Simulation summary

[r²SCAN+rVV10] Cs2Te3 (space group Cmc21, orthorhombic): unit cell volume = 892.0 Å³, number of formula units Z = 4
[r2SCAN] BaC4CsCu (space group R3m, rhombohedral): cell volume (hexagonal axes, Z = 3) = 554.4 Å³, volume per atom = 26.40 Å³
[r2SCAN] F2NiS4W2 (space group P-3m1, trigonal): volume of the unit cell (Z = 1) = 150.9 Å³
[HSE06] AgBi2CuS2Te2 (space group C2, monoclinic): unit cell volume = 482.1 Å³, number of formula units Z = 2, volume per atom = 30.13 Å³
[HSE06] HfSi4Ta6Ti (space group Amm2, orthorhombic): volume of the unit cell = 388.1 Å³, number of formula units Z = 2, volume per atom = 16.17 Å³
[LDA] CuAl3 (space group C2/m): cell volume V = 114.0 Å³, number of atoms in the cell = 8
[r2SCAN] KRb3AuICl2 (space group Pm): unit cell volume (8 atoms) = 317.7 Å³
[r²SCAN+rVV10] ClHSTl2 (space group P21/m, monoclinic): volume of the conventional unit cell = 247.2 Å³, number of atoms in the cell = 10
[PBE] ferroelectric LN (space group R3c, rhombohedral): unit cell volume (hexagonal axes) = 326.9 Å³, number of atoms in the cell = 30
[PBEsol] C2GaSiTi4 (space group P-6m2, hexagonal): volume of the conventional unit cell (Z = 1) = 103.7 Å³, volume per atom = 12.96 Å³
[optB86b-vdW] SiSn (space group Pmma, orthorhombic): unit cell volume = 108.6 Å³, number of atoms in the cell = 4, volume per atom = 27.15 Å³
[PET-OMAD-S (machine-learned potential)] Ir3Ru4 (space group P3m1, trigonal): unit cell volume (14 atoms) = 190.5 Å³
[r2SCAN] Au3HPd (space group P4/nmm, tetragonal): unit cell volume = 142.6 Å³, number of formula units Z = 2
[optB88-vdW] C6HfTa3V2 (space group P4mm, tetragonal): unit-cell volume = 130.1 Å³, number of atoms in the cell = 12
[PBEsol] O5PW (space group P4/nmm, tetragonal): cell volume (14 atoms) = 160.6 Å³
[PBEsol] GaO (gallium monoxide) (space group Immm, orthorhombic): unit cell volume (Z = 4) = 107.4 Å³
[PBEsol] Al2Ba2CdO6 (space group C2/m, monoclinic): conventional cell volume (22 atoms) = 338.6 Å³
[PBEsol] NNiZn (space group P4/mmm, tetragonal): unit-cell volume (3 atoms) = 32.47 Å³, volume per atom = 10.82 Å³
[PET-OMat-S (machine-learned potential)] O6Pb2VY (space group Amm2, orthorhombic): cell volume = 324.3 Å³, number of atoms in the cell = 20
[HISS] MgHg2ZnTe4 (space group P-4m2): unit cell volume (8 atoms) = 261.7 Å³, volume per atom = 32.71 Å³
[PBEsol] GaPdRuZr (space group I-4m2, tetragonal): conventional cell volume = 124.2 Å³, number of formula units Z = 2
[r²SCAN+U] Li2O5V3 (space group C2/m, monoclinic): volume of the unit cell (20 atoms) = 178.8 Å³
[Stillinger-Weber (force field)] Cd4SeS2Te (space group Pmm2): unit cell volume (8 atoms) = 221.1 Å³
[r2SCAN] ZrMoN2 (space group Pnma): unit cell volume = 176.3 Å³, number of formula units Z = 4